crystal & symmetry & case & theory & result \\
\hline
CoPt₃Al₁₂ & P4/mmm, #123 & - & PBEsol+DMFT & Sommerfeld parameter γ 20.85 mJ/(mol K²) \\
AuCu₂GaS₄ & I-42m, #121 & - & PBEsol+DMFT & Sommerfeld parameter γ 17.560 mJ/(mol K²) \\
In₅Sn₆ & C2/m, #12 & - & DFT-r2SCAN & energy above the convex hull 91 meV atom⁻¹; atomization energy per atom 2.78 eV per atom; DOS at E_F 0.42 per eV per atom; unrenormalized Sommerfeld coefficient γ_0 10.9 mJ/(mol K²); crystallographic density D_x 6.96 g cm⁻³; SOC-corrected formation energy 0.091 eV per atom \\
Nb₅Mn₄Ru & P4/mmm, #123 & - & PBEsol+DMFT & Sommerfeld parameter γ 13.17 mJ/(mol K²) \\
Ba₂PdAu₂ & C2/m, #12 & - & DFT-r2SCAN & energy above the convex hull 10 meV atom⁻¹; atomization energy per atom 3.75 eV per atom; DOS at E_F 0.47 per eV per atom; unrenormalized Sommerfeld coefficient γ_0 5.50 mJ/(mol K²); crystallographic density D_x 8.59 g cm⁻³; SOC-corrected formation energy -0.737 eV per atom \\
ZrMoS4 & Pm & - & PBEsol+DMFT & Sommerfeld parameter γ 12.366 mJ/(mol K²) \\
Y₂Ni₂Te & P-6m2, #187 & ε_biax = -1% in the (0001) plane & PBEsol+DMFT & Sommerfeld parameter γ 15.435 mJ/(mol K²) \\
PtCo3 & Imm2 & - & PBEsol+DMFT & Sommerfeld parameter γ 70.32 mJ/(mol K²) \\